First-principles data

[r2SCAN] LuGe3 [Cmcm, No. 63]: cell volume = 313.6 Å³, number of atoms in the cell = 16, volume per atom = 19.60 Å³